Computed values

At the r2SCAN meta-GGA level, Hf3NiGa2Al3 (P-62m, No. 189) shows a PDOS(E_F) of hafnium 5d orbitals per eV per atom of Hf of 1.11, a PDOS(E_F) of nickel 3d orbitals per eV per atom of Ni of 0.65, a PDOS(E_F) of gallium 4s orbitals per eV per atom of Ga of 0.018, a PDOS(E_F) of gallium 4p orbitals per eV per atom of Ga of 0.23 and a PDOS(E_F) of aluminum 3p orbitals per eV per atom of Al of 0.22.